DFT results

trigonal MgBa2Sb2 [P-3m1] was studied in LDA, where its formation energy equals -0.7 eV/atom.